DFT results

Calculations on Mg8Ag2In (C2/m) with r2SCAN yield an ωp of 5.77 eV, an RMS Fermi velocity of 8.84 ×10⁵ m/s, a product of electrical resistivity ρ and carrier mean free path λ of 14.1 ×10⁻¹⁶ Ω m², a smallest intraband plasma frequency of 5.20 eV, a Drude plasma energy (maximum over directions) of 6.36 eV and a product of resistivity and electron mean free path along the most favourable axis of 11.7 ×10⁻¹⁶ Ω m². With r2SCAN+rVV10, we obtain for orthorhombic FrFe2Se3 (Cmcm) a zz component of the Fr electric-field-gradient tensor in its principal axis system of -4.45 ×10²¹ V/m², an asymmetry parameter η of the Fr EFG tensor of 0.63, a zz component of the Fe electric-field-gradient tensor in its principal axis system of 3.40 ×10²¹ V/m² and an asymmetry parameter η of the Fe EFG tensor of 0.76. Calculations on a neutral O vacancy (next to 2 Cr and 4 Mg) in Mg6CrNiO8 (P4/mmm) (32-atom cell) with PBEsol+DMFT yield a largest local d moment surviving at long times in the paramagnet of 4.159 μ_B and a largest instantaneous d-shell moment m_inst of 4.261 μ_B. With r2SCAN, we obtain for tetragonal Zr2FeIr2CuAl2 (P-4m2) a Cu 3d electron count per atom (filled states) of 9.7, a DOS-weighted average of E − EF over occupied Cu 3d states of -3.47 eV, an Al 3p electron count per atom (filled states) of 2.5 and a DOS-weighted average of E − EF over occupied Al 3p states of -3.50 eV. Calculations on thiogallate-type CdAl2Se4 with HSE06 yield a min[E_CB2(k) − E_CB1(k)] for k near the CBM (HSE06, up to 5 eV) of 0.77 eV. With HSE06, we obtain for trigonal KMn2SnBr8 (P-3) a largest sphere-integrated Mn moment magnitude of 4.34 μ_B and a largest sphere-integrated Sn moment magnitude of 0.21 μ_B. Calculations on trigonal U2N2Te (P-3m1) with MACE-MPA-0 (machine-learned potential) yield a formation enthalpy of -1.33 eV/atom. Calculations on monoclinic CrGa2Al8 (C2/m) with r2SCAN yield a Cr 3d electron count per atom (filled states) of 5.3, a DOS-weighted average of E − EF over occupied Cr 3d states of -2.09 eV, a Ga 4s electron count per atom (filled states) of 1.1, a DOS-weighted average of E − EF over occupied Ga 4s states of -5.75 eV, a Ga 4p electron count per atom (filled states) of 2.1 and a DOS-weighted average of E − EF over occupied Ga 4p states of -4.48 eV. Calculations on Y4ZnSn3 (Pmm2) with r2SCAN yield a shortest Zn–Sn bond length of 2.78 Å, a closest Sn–Sn contact distance of 2.99 Å, a shortest Y–Sn bond length of 3.09 Å and a shortest Y–Zn bond length of 3.11 Å. With HSE06+D3(BJ), we obtain for neutral Ta_{Sn} (site 1 of 2) in trigonal TaSn3S8 (P-3m1) (36-atom cell) a density of states N(E) averaged over approximately EF ± 0.4 eV of 0.181 states/eV per atom. Calculations on monoclinic Sc5TiC4 (C2/m) with r2SCAN yield an elastic constant C11 of 254 GPa, an elastic constant C12 of 66.7 GPa, an elastic constant C13 of 54.9 GPa, an elastic constant C22 of 268 GPa, an elastic constant C23 of 46.1 GPa and an elastic constant C33 of 207 GPa. Calculations on CuGa3AsPTe2 (I212121) with HSE06 yield a calculated electronic band gap of 1.09 eV. Calculations on IrP2 (P21/c) with Boltzmann equation in r2SCAN yield a r2SCAN BTE coherent share of κ_lat at 300 K of 0.17 %, a max-to-min anisotropy ratio of the phonon thermal conductivity at 300 K from r²SCAN BTE calculations of 1.13, a κ_lat along the lowest-conductivity axis (T = 300 K, BTE, r²SCAN) of 49.56 W/mK, a r2SCAN BTE mode-averaged phonon linewidth normalized by frequency at 300 K of 0.32 % and an orientationally averaged κ_lat at 300 K from r2SCAN of 53.5 W/mK. Calculations on L12 CrPd3 (+4.5% shear strain between [110] and [001]) with BLYP (remark: not the ground state) yield a density of states N(E) averaged over approximately EF ± 0.2 eV of 1.585 states/eV per atom, an average Fermi velocity of 2.374 10⁵ m/s, a spin polarization around the Fermi energy of 50.87 %, a highest spin moment of any atom of 3.116 μ_B, a strain energy Es of 6.368 meV/atom and a τ of 2.862 GPa. Calculations on rhombohedral Pr2AlNiO6 (R-3) with PBEsol yield a volume per atom of 10.8 Å³ per atom. With r2SCAN, we obtain for SrSn8 (I4/mmm) a formation enthalpy of 0.01 eV/atom.